Calculated properties

* CoTmKF6 [P321, no. 150]: PBE+U cell volume V (27 atoms) 446.9 Å³
* Ca2PuRuO6 [P21/c]: r2SCAN+U volume of the unit cell (Z = 2) 258.8 Å³
* AlZrC2 [P4/mmm, no. 123]: PET-OMAD-S (machine-learned potential) unit cell volume (Z = 1) 46.01 Å³
* Sr2Ti2O5 [P4/mmm]: vdW-DF3-opt2 conventional cell volume (9 atoms) 116.9 Å³